## La10MgTi7O30 [P3]
DFT-HSE06 results
net spin moment: 0.0 μ_B/atom

## BaVZnF6 [P312]
DFT-PBEsol results
C44: 28.15 GPa
largest atomic spin magnetic moment: 2.350 μ_B
VRH Poisson's ratio: 0.377
longitudinal acoustic velocity (polycrystalline average): 4.524 km/s
polycrystalline transverse sound velocity: 2.010 km/s
Debye temperature from elastic constants: 270.1 K